DFT results

r2SCAN run on AgCrTiS₄ (#24) finished: G = 25.8 GPa, Young's modulus E = 70.4 GPa, Poisson's ratio = 0.36, mass density = 4.14 g cm⁻³, bulk modulus B = 85.0 GPa, universal elastic anisotropy (A_U) = 0.37
r2SCAN + spin-orbit coupling run on ScAl2CON (R-3m) (remark: The undoped crystal's own electrons and holes change the coefficient by 10 μV/K or more up to 10¹⁹ per cm³ at 600 K and up to 10²⁰ at 900 K, and the second set's often at heavier doping and lower temperature too. Those values hang on the gap, and on giving electrons and holes the same relaxation time. r2SCAN usually makes a gap too narrow. HSE06 gives these bands a gap of 1.08 eV) finished: equilibrium electron-hole pair density of the undoped crystal at 300 K = 2e+16 per cm³, equilibrium electron-hole pair density of the undoped crystal at 600 K = 3.4e+18 per cm³, equilibrium electron-hole pair density of the undoped crystal at 900 K = 2.3e+19 per cm³
r2SCAN and HSE06 run on Sr₃Ru₂O₉ (#2) finished: strongest infrared line wavenumber = 672 1/cm, IR intensity of the most intense mode = 903 km/mol, total IR intensity = 8884 km/mol
r2SCAN run on CdGeO₃ (#15) finished: calculated energy band gap = 2.2 eV
HSE06 + spin-orbit coupling run on CuBSeS (#24), electrons finished: Seebeck coefficient at 600 K and a carrier concentration of 1e+18 cm⁻³ = -553 μV K⁻¹, Seebeck coefficient at 600 K and a carrier concentration of 1e+19 cm⁻³ = -358 μV K⁻¹, Seebeck coefficient at 600 K and a carrier concentration of 1e+20 cm⁻³ = -178 μV K⁻¹, Seebeck coefficient at 600 K and a carrier concentration of 1e+21 cm⁻³ = -57 μV K⁻¹
r2SCAN run on Ba2Mg6Al (C2/m) finished: atomic volume = 30 A^3/atom
HSE06 + spin-orbit coupling run on Sr₅Sn₂P₆ (#55), holes finished: Seebeck coefficient at 300 K and a carrier concentration of 1e+18 cm⁻³ = 557 μV K⁻¹, Seebeck coefficient at 300 K and a carrier concentration of 1e+19 cm⁻³ = 359 μV K⁻¹, Seebeck coefficient at 300 K and a carrier concentration of 1e+20 cm⁻³ = 164 μV K⁻¹, Seebeck coefficient at 300 K and a carrier concentration of 1e+21 cm⁻³ = 21 μV K⁻¹
LDA run on TaNbNi (P4/nmm) finished: DOS within ~0.2 eV of E_F = 0.882 states/eV per atom
r2SCAN run on Sr3Au3In8 (C2/m) finished: G = 24.2 GPa, Young's modulus E = 63.1 GPa, Poisson's ratio = 0.31, mass density = 8.24 g cm⁻³, bulk modulus B = 53.7 GPa, universal elastic anisotropy (A_U) = 0.99
r2SCAN+U run on LiFeP₂O₇ (#4) finished: ΔH_f = -2.4 eV/atom
r2SCAN run on high-pressure δ-V₂O₅, O 1s core level, reference: IrO2, in space group 136 finished: core-level binding energy referenced to the VBM = 527.89 eV, core-level shift (CLS) = -2.11 eV, initial-state core-level shift = -2.67 eV, BE shift due to core-hole screening = 0.56 eV
r2SCAN run on La₈MgAl₇O₂₄ (#221) finished: 400–700 nm absorption cross section per volume of a sphere in water in the small-particle limit = 0.33 μm²/μm³, 700–1350 nm absorption cross section per volume of a sphere in water in the small-particle limit = 1.1 μm²/μm³
r2SCAN run on Ca2MgIr2Al (Ibam) finished: ΔH_f = -0.6 eV/atom
r2SCAN run on SmIrGe₂ (#71) finished: DOS at the Fermi level (SOC included) = 0.32 per eV per atom
r2SCAN+U shifted to the HSE06 gap run on beta-CsCoO₂ finished: direct optical absorption onset E_onset at 1 μm⁻¹ = 3.09 eV, calculated optical absorption onset relative to E_g = 0.08 eV, direct optical absorption onset E_onset at 10 μm⁻¹ = 3.20 eV, direct absorption coefficient at 589 nm = 0.00 per μm, theoretical maximum power conversion efficiency of a 0.5 μm thick solar cell from direct absorption = 3.6 %
r2SCAN+U+rVV10 run on BaHgMnBr4 (P21/m) finished: size of the spin moment per manganese atom with spin-orbit interaction included = 4.38 μ_B
r2SCAN run on Cs3KAu3 (C2/m) finished: number of electrons in occupied 5p states per Cs atom = 6.0, cesium 5p band centre (filled states only, Fermi level at zero) = -10.60 eV, number of electrons in occupied 3p states per K atom = 6.0, potassium 3p band centre (filled states only, Fermi level at zero) = -15.96 eV, number of electrons in occupied 5d states per Au atom = 9.9, gold 5d band centre (filled states only, Fermi level at zero) = -3.99 eV
r2SCAN with HSE06 band edges run on Mg₃ZnO₄ (#65), Li_Mg, site 2a at 0 0 0, in the growth that favours it most (remark: further charges may be stable) finished: defect formation energy E^f for a mid-gap Fermi level = -0.43 eV
r2SCAN run on tetragonal SrZrO3 (I4/mcm), at 6 GPa finished: cell parameter a = 5.698 Å, unit-cell edge length c = 8.299 Å, mass density = 5.592 g cm⁻³, ⟨d_NN⟩ = 2.174 Å, min. Zr–1NN distance = 2.074 Å, largest Zr–ligand distance in the first coordination shell = 2.075 Å [experiment: SrZrO3 (tetragonal perovskite, I4/mcm) at ambient pressure: density = 5.3 g/cm³ (1173 K, theoretical density); SrZrO3 (tetragonal, I4/mcm) at ambient pressure: a = 5.85, c = 8.295 Å (high-temperature form, above 900 C)]
PBEsol run on KZrNO₅ (#15) finished: calculated minimum direct energy gap = 2.961 eV
r2SCAN run on Bi₂Si₃O₉ (0001) (#176) finished: surface electron affinity (semilocal DFT) = 0.45 eV, surface ionization energy (IE) calculated with a semilocal XC functional = 4.90 eV
r2SCAN+DMFT at 600 K with a fixed double counting run on MnCo₃Ge₂ (#164) finished: smaller of the magnetic-ion shares of the valence and conduction band edge states in DMFT, taken as 0 when no gap exists or a wide band sets it = 0.00 %
r2SCAN+D3(BJ) run on GaBNP (#12), sheet, 2 layers finished: ⟨d_NN⟩ = 1.650 Å, distance between the outermost atomic planes = 9.409 Å, average spacing between adjacent layers = 6.080 Å
HSE06 run on monoclinic HfO2 (P21/c), interstitial Ta finished: (+/2+) CTL above the VBM = 4.14 eV, (+/2+) CTL below the CBM = 1.58 eV, (0/+) CTL above the VBM = 4.58 eV, (0/+) CTL below the CBM = 1.13 eV, (-/0) CTL above the VBM = 4.98 eV, (-/0) CTL below the CBM = 0.73 eV